Q: What does r2SCAN+rVV10 give for tetragonal FrCaP in P4/nmm, No. 129?
A: The n(P 3p) per atom summed over filled states is 4.9 and the barycentre of the filled part of the P 3p band referenced to the valence band edge Ev is -0.53 eV.

Task: estimate the r²SCAN result for hexagonal W9CoAl3C3 in P63/mmc, No. 194.
Answer: n(C 2p) per atom summed over filled states 3.3 and C 2p-band center vs. EF (occupied states) -5.86 eV

Task: estimate the r²SCAN result for HoAl in Pbcm.
Answer: n(Ho 5d) per atom summed over filled states 2.1, Ho 5d-band center vs. EF (occupied states) -1.70 eV, n(Al 3p) per atom summed over filled states 2.3 and Al 3p-band center vs. EF (occupied states) -2.38 eV

Q: What does r²SCAN give for HfTiC in P3m1?
A: The n(Hf 5d) per atom summed over filled states is 2.9, the Hf 5d-band center vs. EF (occupied states) is -2.35 eV, the n(Ti 3d) per atom summed over filled states is 2.7, the Ti 3d-band center vs. EF (occupied states) is -1.91 eV, the n(C 2p) per atom summed over filled states is 3.4 and the C 2p-band center vs. EF (occupied states) is -3.44 eV.

Q: What does r²SCAN give for orthorhombic K2CmF6 in Immm, No. 71?
A: The n(F 2p) per atom summed over filled states is 5.6 and the barycentre of the filled part of the F 2p band referenced to the valence band edge Ev is -2.10 eV.

Q: What does r²SCAN give for monoclinic GdMoO4F in P21/c, No. 14?
A: The n(Gd 5d) per atom summed over filled states is 1.0, the barycentre of the filled part of the Gd 5d band referenced to the valence band edge Ev is -2.84 eV, the n(Gd 4f) per atom summed over filled states is 7.0, the barycentre of the filled part of the Gd 4f band referenced to the valence band edge Ev is -1.81 eV, the n(Mo 4d) per atom summed over filled states is 3.4 and the barycentre of the filled part of the Mo 4d band referenced to the valence band edge Ev is -3.59 eV.

Task: estimate the r2SCAN+rVV10 result for TaS2Br in Cmcm.
Answer: n(Ta 5d) per atom summed over filled states 3.6, n(S 3p) per atom summed over filled states 4.4, barycentre of the filled part of the S 3p band referenced to the valence band edge Ev -3.70 eV, n(Br 4p) per atom summed over filled states 5.2 and barycentre of the filled part of the Br 4p band referenced to the valence band edge Ev -3.86 eV

Q: What does r²SCAN give for trigonal LaAlUO6 in P-31c, No. 163?
A: The n(U 6d) per atom summed over filled states is 1.6, the barycentre of the filled part of the U 6d band referenced to the valence band edge Ev is -3.43 eV, the n(U 5f) per atom summed over filled states is 2.4, the barycentre of the filled part of the U 5f band referenced to the valence band edge Ev is -1.85 eV, the n(O 2p) per atom summed over filled states is 4.7 and the barycentre of the filled part of the O 2p band referenced to the valence band edge Ev is -2.19 eV.

Task: estimate the r²SCAN result for Sc2Ga2Al3 in C2/m.
Answer: n(Sc 3d) per atom summed over filled states 1.9, Sc 3d-band center vs. EF (occupied states) -1.64 eV, n(Ga 4s) per atom summed over filled states 1.0, Ga 4s-band center vs. EF (occupied states) -6.95 eV, n(Ga 4p) per atom summed over filled states 2.5 and Ga 4p-band center vs. EF (occupied states) -3.14 eV

Q: What does r²SCAN give for rhombohedral La2Mg15In2 in R-3m, No. 166?
A: The n(In 5p) per atom summed over filled states is 3.3 and the In 5p-band center vs. EF (occupied states) is -2.57 eV.

Q: What does r²SCAN give for monoclinic Ag2Zn7Ga2 in C2/m, No. 12?
A: The n(Ag 4d) per atom summed over filled states is 9.8, the Ag 4d-band center vs. EF (occupied states) is -5.80 eV, the n(Zn 3d) per atom summed over filled states is 10, the Zn 3d-band center vs. EF (occupied states) is -7.93 eV, the n(Ga 4s) per atom summed over filled states is 1.6 and the Ga 4s-band center vs. EF (occupied states) is -6.68 eV.

Q: What does r²SCAN give for monoclinic Ti3NbMo in C2/m, No. 12?
A: The n(Ti 3d) per atom summed over filled states is 2.9, the Ti 3d-band center vs. EF (occupied states) is -1.24 eV, the n(Nb 4d) per atom summed over filled states is 4.4, the Nb 4d-band center vs. EF (occupied states) is -1.74 eV, the n(Mo 4d) per atom summed over filled states is 5.5 and the Mo 4d-band center vs. EF (occupied states) is -1.86 eV.

Q: What does r²SCAN give for tetragonal La2Ir4Sb3As in P-4m2, No. 115?
A: The n(As 4p) per atom summed over filled states is 3.4 and the As 4p-band center vs. EF (occupied states) is -4.50 eV.

Q: What does r²SCAN give for tetragonal CuZnAl4 in I41/amd, No. 141?
A: The n(Cu 3d) per atom summed over filled states is 9.7, the Cu 3d-band center vs. EF (occupied states) is -4.54 eV, the n(Zn 3d) per atom summed over filled states is 9.9, the Zn 3d-band center vs. EF (occupied states) is -8.32 eV, the n(Al 3p) per atom summed over filled states is 2.4 and the Al 3p-band center vs. EF (occupied states) is -3.78 eV.

Task: estimate the r²SCAN result for monoclinic KYb(BH4)4 in C2/c, No. 15.
Answer: n(B 2p) per atom summed over filled states 2.7, barycentre of the filled part of the B 2p band referenced to the valence band edge Ev -1.37 eV, n(H 1s) per atom summed over filled states 0.9 and barycentre of the filled part of the H 1s band referenced to the valence band edge Ev -2.51 eV

Task: estimate the r²SCAN result for cubic ZrFe4Ni in F-43m, No. 216.
Answer: n(Zr 4d) per atom summed over filled states 3.3, Zr 4d-band center vs. EF (occupied states) -2.46 eV, n(Fe 3d) per atom summed over filled states 6.8, Fe 3d-band center vs. EF (occupied states) -2.46 eV, n(Ni 3d) per atom summed over filled states 8.8 and Ni 3d-band center vs. EF (occupied states) -2.01 eV

Q: What does r²SCAN give for orthorhombic Ti5Rh2In4 in Pbam, No. 55?
A: The n(Ti 3d) per atom summed over filled states is 2.9, the Ti 3d-band center vs. EF (occupied states) is -1.91 eV, the n(Rh 4d) per atom summed over filled states is 8.3, the Rh 4d-band center vs. EF (occupied states) is -3.47 eV, the n(In 5s) per atom summed over filled states is 1.1 and the In 5s-band center vs. EF (occupied states) is -6.49 eV.

Q: What does r2SCAN+rVV10 give for monoclinic BaSn3S6 in P21/m, No. 11?
A: The n(Ba 5p) per atom summed over filled states is 6.0, the barycentre of the filled part of the Ba 5p band referenced to the valence band edge Ev is -12.53 eV, the n(Sn 5s) per atom summed over filled states is 1.4, the barycentre of the filled part of the Sn 5s band referenced to the valence band edge Ev is -7.05 eV, the n(Sn 5p) per atom summed over filled states is 1.9 and the n(S 3p) per atom summed over filled states is 4.7.

Task: estimate the r²SCAN result for tetragonal Pd7SnSb2Te2 in I4/mmm, No. 139.
Answer: n(Te 5p) per atom summed over filled states 4.1 and Te 5p-band center vs. EF (occupied states) -3.39 eV

Task: estimate the r2SCAN+rVV10 result for orthorhombic RaSrMgSb2 in Cmc21, No. 36.
Answer: n(Sb 5s) per atom summed over filled states 1.8, barycentre of the filled part of the Sb 5s band referenced to the valence band edge Ev -8.40 eV, n(Sb 5p) per atom summed over filled states 4.9 and barycentre of the filled part of the Sb 5p band referenced to the valence band edge Ev -1.50 eV

Q: What does r²SCAN give for monoclinic K2Li2ZrO4 in C2/m, No. 12?
A: The n(K 3p) per atom summed over filled states is 6.0, the barycentre of the filled part of the K 3p band referenced to the valence band edge Ev is -12.57 eV, the n(Zr 4d) per atom summed over filled states is 1.8, the barycentre of the filled part of the Zr 4d band referenced to the valence band edge Ev is -2.45 eV, the n(O 2p) per atom summed over filled states is 5.2 and the barycentre of the filled part of the O 2p band referenced to the valence band edge Ev is -1.35 eV.

Task: estimate the r²SCAN result for triclinic PbSc2(SeO3)4 in P1, No. 1.
Answer: n(Pb 6s) per atom summed over filled states 1.9, barycentre of the filled part of the Pb 6s band referenced to the valence band edge Ev -5.62 eV, n(Pb 6p) per atom summed over filled states 0.8, barycentre of the filled part of the Pb 6p band referenced to the valence band edge Ev -2.89 eV, n(Sc 3d) per atom summed over filled states 1.2 and barycentre of the filled part of the Sc 3d band referenced to the valence band edge Ev -3.27 eV

Task: estimate the r2SCAN+U result for triclinic CoSb3(PO4)6 in P1, No. 1.
Answer: n(P 3p) per atom summed over filled states 1.1, barycentre of the filled part of the P 3p band referenced to the valence band edge Ev -5.39 eV, n(O 2p) per atom summed over filled states 5.1 and barycentre of the filled part of the O 2p band referenced to the valence band edge Ev -3.04 eV

Task: estimate the r2SCAN+rVV10 result for monoclinic Hg2PBrCl in C2/m, No. 12.
Answer: n(Cl 3p) per atom summed over filled states 5.6 and barycentre of the filled part of the Cl 3p band referenced to the valence band edge Ev -2.37 eV

Q: What does r2SCAN+rVV10 give for rhombohedral K4Ce3ScS8 in R-3m, No. 166?
A: The n(K 3p) per atom summed over filled states is 6.0, the barycentre of the filled part of the K 3p band referenced to the valence band edge Ev is -14.59 eV, the n(Ce 5d) per atom summed over filled states is 1.7, the n(Ce 4f) per atom summed over filled states is 1.2, the barycentre of the filled part of the Ce 4f band referenced to the valence band edge Ev is -0.33 eV and the n(Sc 3d) per atom summed over filled states is 1.5.

Task: estimate the r²SCAN result for Ta7Co6 μ phase.
Answer: n(Ta 5d) per atom summed over filled states 4.1, Ta 5d-band center vs. EF (occupied states) -2.51 eV, n(Co 3d) per atom summed over filled states 7.8 and Co 3d-band center vs. EF (occupied states) -2.19 eV

Task: estimate the r2SCAN+rVV10 result for AgC3N2H6S in P-1.
Answer: n(H 1s) per atom summed over filled states 0.6, barycentre of the filled part of the H 1s band referenced to the valence band edge Ev -5.67 eV, n(S 3p) per atom summed over filled states 4.3 and barycentre of the filled part of the S 3p band referenced to the valence band edge Ev -3.06 eV

Task: estimate the r²SCAN result for orthorhombic Nb3InC in Cmcm, No. 63.
Answer: n(Nb 4d) per atom summed over filled states 4.1, Nb 4d-band center vs. EF (occupied states) -2.60 eV, n(In 5s) per atom summed over filled states 1.0, In 5s-band center vs. EF (occupied states) -6.49 eV, n(In 5p) per atom summed over filled states 2.3 and In 5p-band center vs. EF (occupied states) -2.73 eV

Q: What does r²SCAN give for tetragonal Ca2MnPt4Ga3 in P-4m2, No. 115?
A: The n(Ga 4p) per atom summed over filled states is 2.5 and the Ga 4p-band center vs. EF (occupied states) is -3.50 eV.

Q: What does r2SCAN+rVV10 give for orthorhombic EuGa2Te4 in Cccm, No. 66?
A: The n(Eu 5d) per atom summed over filled states is 1.3, the n(Eu 4f) per atom summed over filled states is 6.9, the Eu 4f-band center vs. EF (occupied states) is -0.11 eV, the n(Ga 4s) per atom summed over filled states is 1.2, the Ga 4s-band center vs. EF (occupied states) is -7.45 eV and the n(Ga 4p) per atom summed over filled states is 1.8.

Q: What does r²SCAN give for tetragonal Ba2GdO4 in I4/mmm, No. 139?
A: The n(Ba 5p) per atom summed over filled states is 5.9, the Ba 5p-band center vs. EF (occupied states) is -11.25 eV, the n(Gd 5d) per atom summed over filled states is 1.5, the Gd 5d-band center vs. EF (occupied states) is -2.47 eV, the n(Gd 4f) per atom summed over filled states is 7.0 and the Gd 4f-band center vs. EF (occupied states) is -2.44 eV.

Task: estimate the r²SCAN result for orthorhombic La2Au3Ge5 in Ibam, No. 72.
Answer: n(Ge 4s) per atom summed over filled states 1.5, Ge 4s-band center vs. EF (occupied states) -8.86 eV, n(Ge 4p) per atom summed over filled states 2.8 and Ge 4p-band center vs. EF (occupied states) -3.83 eV